Computed values

1. a-Hf₀.₅Mg₀.₅O₁.₅: r2SCAN with HSE06's shift (remark: a learned potential made the glass) theoretical Tauc-plot optical bandgap 5.557 eV, optical constant n at 633 nm 1.929
2. a-Hf₀.₅₈Al₀.₁₇Sc₀.₁₅Mg₀.₁O₁.₇₄: r2SCAN with HSE06's shift (remark: a learned potential made the glass) theoretical Tauc-plot optical bandgap 5.653 eV, optical constant n at 633 nm 2.000
3. amorphous Ge21Se79: r2SCAN with HSE06's shift (remark: a learned potential made the glass; this method failed a lab check: Tauc gap, between like materials) theoretical Tauc-plot optical bandgap 1.757 eV
4. a-Si₀.₈₈Mg₀.₁₂OxNy (N/(N+O) = 0.59): r2SCAN with HSE06's shift (remark: a learned potential made the glass) theoretical Tauc-plot optical bandgap 5.021 eV, optical constant n at 633 nm 1.837
5. amorphous Si80Al20 oxynitride with 71% N: r2SCAN with HSE06's shift (remark: a learned potential made the glass) theoretical Tauc-plot optical bandgap 4.979 eV, optical constant n at 633 nm 1.929
6. a-As₃₂Se₆₈: r2SCAN with HSE06's shift (remark: a learned potential made the glass; this method failed a lab check: Tauc gap, between like materials) theoretical Tauc-plot optical bandgap 1.57 eV
7. amorphous Si81Al19 oxynitride with 70% N: r2SCAN with HSE06's shift (remark: a learned potential made the glass) theoretical Tauc-plot optical bandgap 4.737 eV, optical constant n at 633 nm 1.910
8. a-Zr₀.₈₂Y₀.₁₈O₁.₉₁: r2SCAN with HSE06's shift (remark: a learned potential made the glass) theoretical Tauc-plot optical bandgap 5.145 eV, optical constant n at 633 nm 2.157
9. a-Y₀.₃₅Al₀.₂₅Zr₀.₂₃Hf₀.₁₇O₁.₇: r2SCAN with HSE06's shift (remark: a learned potential made the glass) theoretical Tauc-plot optical bandgap 5.444 eV, optical constant n at 633 nm 1.984
10. a-Sb₅₆Se₁₆Te₂₈: r2SCAN with HSE06's shift (remark: a learned potential made the glass; this method failed a lab check: Tauc gap, between like materials) theoretical Tauc-plot optical bandgap 0.439 eV
11. amorphous Hf54Si24Ta22 oxide: r2SCAN with HSE06's shift (remark: a learned potential made the glass) theoretical Tauc-plot optical bandgap 5.079 eV, optical constant n at 633 nm 1.937
12. a-Ge₁₂Sb₃₄Se₅₄: r2SCAN with HSE06's shift (remark: a learned potential made the glass; this method failed a lab check: Tauc gap, between like materials) theoretical Tauc-plot optical bandgap 1.118 eV
13. a-Hf₀.₈₇Sc₀.₀₈Si₀.₀₅O₁.₉₆: r2SCAN with HSE06's shift (remark: a learned potential made the glass) theoretical Tauc-plot optical bandgap 5.454 eV, optical constant n at 633 nm 2.075
14. amorphous Ge38As21Se41: r2SCAN with HSE06's shift (remark: a learned potential made the glass; this method failed a lab check: Tauc gap, between like materials) theoretical Tauc-plot optical bandgap 0.906 eV